Ru₂SrBaO₆ (Imm2) was studied in SCAN (remark: another spin order may be lower), where its total magnetic moment per formula unit equals 4.00 μB.